Calculated properties

Task: estimate the PBEsol, harmonic result for LiBiSe2 (lithium bismuth selenide) [R-3m].
Answer: PBEsol ω_upper/ω_lower of the first phonon gap (1 if gapless) 1.00, PBEsol zero-point energy 23.0 meV atom⁻¹, phonon entropy at 298 K calculated with the PBEsol functional 165.6 J/(mol K) and harmonic C_v(298 K) from PBEsol 96.4 J/(mol K)